Task: estimate the r2SCAN result for SrRh2O6 in P-31m.
Answer: incompressibility 103 GPa

Task: estimate the SevenNet-0 (machine-learned potential) result for SrCa₂O₃ in Immm.
Answer: incompressibility 80 GPa

Q: What does r2SCAN give for PbTaS₂ in P6₃/mmc?
A: The incompressibility is 78 GPa.

Task: estimate the GFN1-xTB (tight binding) result for AuCu₇ in Fm3̄m.
Answer: incompressibility 82 GPa

Q: What does r2SCAN+U give for 9R-BaMnO₃?
A: The incompressibility is 118 GPa.

Q: What does r2SCAN, Reuss's bound at 300 K give for skutterudite CoSb₃?
A: The incompressibility is 89 GPa.
Experiment gives it a bulk modulus of 84 GPa (skutterudite).

Q: What does r2SCAN+rVV10 give for C₇H₆CuN₄ in Cmcm?
A: The incompressibility is 26 GPa.

Task: estimate the r2SCAN+rVV10 result for C₁₆H₂₄Cl₂N₂O₄ in P1̄.
Answer: incompressibility 18 GPa

Q: What does r2SCAN+rVV10 give for Mg₂ZnAs₂ in P3m1?
A: The incompressibility is 65 GPa.

Task: estimate the r2SCAN+rVV10 result for NiAs-type TiAs.
Answer: incompressibility 128 GPa

Task: estimate the r2SCAN result for Mg₂V₂O₇ in C2/c.
Answer: incompressibility 59 GPa

Task: estimate the PET-OMat-S (machine-learned potential) result for Co3Ru3Ge2Si in P-62m.
Answer: incompressibility 195 GPa

Task: estimate the r2SCAN result for YNb₂Ru₂ in I4/mmm.
Answer: incompressibility 158 GPa

Q: What does r2SCAN+U give for SrBiFeTiO₆ in R3?
A: The incompressibility is 122 GPa.

Task: estimate the r2SCAN result for MgPd₄Ag₄ in I4/mmm.
Answer: incompressibility 129 GPa

Q: What does r2SCAN give for Mg2GeO4 in I-42d?
A: The incompressibility is 102 GPa.
Measurements on Mg2GeO4 (phase not stated) find a bulk modulus of 179 GPa.

Q: What does r2SCAN+U give for Ge2VO6 in P42/mnm?
A: The incompressibility is 256 GPa.

Task: estimate the r2SCAN+rVV10 result for Hg3Ta2(SO4)F10 in Fdd2.
Answer: incompressibility 30 GPa

Q: What does r2SCAN give for Hf₃TaMo₄C₈ in P6₃/mmc?
A: The incompressibility is 313 GPa.

Q: What does r2SCAN give for Ag₂NiTi₂S₆ in P3̄1m?
A: The incompressibility is 69 GPa.

Q: What does r2SCAN give for Ba₂Zn₂Ge in C2/c?
A: The incompressibility is 29 GPa.

Task: estimate the r2SCAN result for Zr₂W₂C₃ in C2/m.
Answer: incompressibility 235 GPa

Task: estimate the r2SCAN result for LaAgAl₃ in Cmcm.
Answer: incompressibility 81 GPa

Task: estimate the PBEsol result for ordered In₀.₂₅Ga₀.₇₅N in R3m.
Answer: incompressibility 169 GPa